r2SCAN meta-GGA gives MgIr2Ge [Cmcm] a L* (CIELAB colour) of 77, a CIELAB a* of 1, a CIE 1976 b* coordinate of 2 and a chroma (C*ab) of 2.
r2SCAN meta-GGA gives orthorhombic Mg14ZnAlO16 [Pmmm] a L* (CIELAB colour) of 28, a CIELAB a* of 28, a CIE 1976 b* coordinate of 6 and a chroma (C*ab) of 29.
r2SCAN meta-GGA predicts that tetragonal ZrZnIn2 [P4/mmm] has a L* (CIELAB colour) of 80, a CIELAB a* of 0.00, a CIE 1976 b* coordinate of -3 and a chroma (C*ab) of 3.
r2SCAN meta-GGA predicts that tetragonal CaYRh2 [P4/mmm] has a L* (CIELAB colour) of 76, a CIELAB a* of -1, a CIE 1976 b* coordinate of 16 and a chroma (C*ab) of 16.
r2SCAN meta-GGA predicts that tetragonal MgZrRh2 [P4/mmm] has a L* (CIELAB colour) of 75, a CIELAB a* of 3, a CIE 1976 b* coordinate of 8 and a chroma (C*ab) of 9.
r2SCAN meta-GGA predicts that cubic HfPtCuZn [F-43m] has a L* (CIELAB colour) of 69, a CIELAB a* of 19, a CIE 1976 b* coordinate of 7 and a chroma (C*ab) of 21.
r2SCAN meta-GGA predicts that RhAl2 [I4/mmm] has a L* (CIELAB colour) of 71, a CIELAB a* of 4, a CIE 1976 b* coordinate of -1 and a chroma (C*ab) of 4.
r2SCAN meta-GGA predicts that orthorhombic Cs7Au5H2 [Immm] has a L* (CIELAB colour) of 33, a CIELAB a* of 5, a CIE 1976 b* coordinate of -13 and a chroma (C*ab) of 14.
r2SCAN meta-GGA predicts that orthorhombic La2Cu3Ga [Fmmm] has a L* (CIELAB colour) of 81, a CIELAB a* of 6, a CIE 1976 b* coordinate of 14 and a chroma (C*ab) of 15.
r2SCAN meta-GGA gives Sc3PdGa3Si2 [P-62m] a L* (CIELAB colour) of 77, a CIELAB a* of 2, a CIE 1976 b* coordinate of -1 and a chroma (C*ab) of 3.
r2SCAN meta-GGA predicts that tetragonal Hf2Pt9Au [P4/mmm] has a L* (CIELAB colour) of 84, a CIELAB a* of -5, a CIE 1976 b* coordinate of 4 and a chroma (C*ab) of 7.
r2SCAN meta-GGA gives monoclinic Ba2Ni4CuSi4 [C2/m] a L* (CIELAB colour) of 74, a CIELAB a* of 3, a CIE 1976 b* coordinate of 8 and a chroma (C*ab) of 8.
r²SCAN+rVV10 predicts that rhombohedral ordered LaTe0.75S0.25 [R-3m] has a L* (CIELAB colour) of 51, a CIELAB a* of 6, a CIE 1976 b* coordinate of 10 and a chroma (C*ab) of 11.
r2SCAN meta-GGA gives tetragonal LaZn2Si2 [P4/mmm] a L* (CIELAB colour) of 80, a CIELAB a* of 0.00, a CIE 1976 b* coordinate of 0.00 and a chroma (C*ab) of 0.00.
r2SCAN meta-GGA predicts that Y4Rh2InGe4 [C2/m] has a L* (CIELAB colour) of 75, a CIELAB a* of 0.00, a CIE 1976 b* coordinate of 0.00 and a chroma (C*ab) of 0.00.
r2SCAN meta-GGA predicts that orthorhombic La2Pd4Zn3 [Cmce] has a L* (CIELAB colour) of 76, a CIELAB a* of 2, a CIE 1976 b* coordinate of 3 and a chroma (C*ab) of 4.
r2SCAN meta-GGA gives rock-salt protactinium monocarbide a L* (CIELAB colour) of 67, a CIELAB a* of 1, a CIE 1976 b* coordinate of 0.00 and a chroma (C*ab) of 1.
r2SCAN meta-GGA predicts that CaAgSn [P-6m2] has a L* (CIELAB colour) of 76, a CIELAB a* of -1, a CIE 1976 b* coordinate of -6 and a chroma (C*ab) of 6.
r2SCAN meta-GGA gives tetragonal Mg4AuGe [P4/mmm] a L* (CIELAB colour) of 70, a CIELAB a* of 4, a CIE 1976 b* coordinate of -4 and a chroma (C*ab) of 6.
r2SCAN meta-GGA predicts that tetragonal Zr2SiAs3 [P-4m2] has a L* (CIELAB colour) of 75, a CIELAB a* of -1, a CIE 1976 b* coordinate of -2 and a chroma (C*ab) of 2.
r²SCAN+rVV10 predicts that La8P3NTe4 [R-3m] has a L* (CIELAB colour) of 58, a CIELAB a* of -5, a CIE 1976 b* coordinate of -2 and a chroma (C*ab) of 6.
r2SCAN meta-GGA gives rhombohedral Pd4GeSe8 [R-3m] a L* (CIELAB colour) of 80, a CIELAB a* of -3, a CIE 1976 b* coordinate of 7 and a chroma (C*ab) of 7.
r2SCAN meta-GGA predicts that orthorhombic MgPd5Pt2 [Pbam] has a L* (CIELAB colour) of 86, a CIELAB a* of 1, a CIE 1976 b* coordinate of 3 and a chroma (C*ab) of 3.
r2SCAN meta-GGA gives tetragonal Sr2PdIn8 [P4/mmm] a L* (CIELAB colour) of 90, a CIELAB a* of -2, a CIE 1976 b* coordinate of 2 and a chroma (C*ab) of 3.